1. Ba3Al(BO3)3 in R-3, F on O's site, site 18f at 0.02 0.26 0.19, in the growth that favours it most: r²SCAN with HSE06 band edges formation energy with Fermi level at valence band top (charge +1) -2.41 eV
2. lanthanum ruthenium germanide (LaRuGe) in I4/mmm: DFT-r2SCAN bulk modulus 68 GPa
3. calcium zinc hafnium sulfide (Ca2ZnHfS5) in Cmc21: DFT-r2SCAN cohesive energy with spin-orbit coupling 4.78 eV/atom
4. Fe3PdSb8 in P2/m: DFT-r2SCAN volume 21.4 Å³/atom
5. CuGeS7Y3 in P63, small electron polaron: DFT-r2SCAN trapping energy 0.18 eV, level below conduction band 0.75 eV, distortion energy 0.57 eV
6. Fe2Ni3 in I4/mmm: DFT-PBEsol lowest optical phonon at the zone centre (negative if imaginary) 132.2 cm⁻¹
7. L12 Fe3Ga in Pm-3m, +2% biaxial strain in the (001) plane: vdW-DF2 lowest optical phonon at the zone centre (negative if imaginary) 147.4 cm⁻¹
8. copper rhodium selenide (Cu3Rh3Se8) in R-3m: DFT-r2SCAN plasma frequency 2.20 eV, rms Fermi velocity 2.10 ×10⁵ m/s, resistivity times mean free path 23.3 ×10⁻¹⁶ Ω m², lowest plasma frequency 1.85 eV, highest plasma frequency 2.36 eV, resistivity times mean free path along best axis 20.4 ×10⁻¹⁶ Ω m²